formula & symmetry & theory & result \\
\hline
HgNaF$_{3}$ & R3c & B3PW91 & cell volume (hexagonal axes, Z = 6) 464.6 Å³ \\
PaNdBa$_{2}$As$_{4}$ & P2/m & r2SCAN+rVV10 & cell volume (Z = 1) 244.2 Å³ \\
GaTl$_{2}$CsF$_{6}$ & R$\bar{3}$m & r²SCAN & cell volume (hexagonal axes) 626.7 Å³; number of formula units Z 3 \\
CsCl-type CsBr & Pm-3m & PET-OMAD-S (machine-learned potential) & cell volume (Z = 1) 76.12 Å³; volume per atom 38.06 Å³ \\
SrBa$_{2}$Ag$_{3}$AsSb$_{2}$ & Amm2 & PET-OMat-S (machine-learned potential) & cell volume 524.6 Å³; number of atoms in the cell 18 \\
Ag3SbTe3 & R-3 & r2SCAN+rVV10 & cell volume (hexagonal axes) 1140 Å³; number of atoms in the cell 42; volume per atom 27.15 Å³ \\
Ca2ZnO3 & P-3m1 & rigid-ion Morse (force field) & cell volume (Z = 1) 72.31 Å³ \\
η-Sn$_{4}$Au & Ccce & SevenNet-l3i5 (machine-learned potential) & cell volume 526.7 Å³; number of formula units Z 4 \\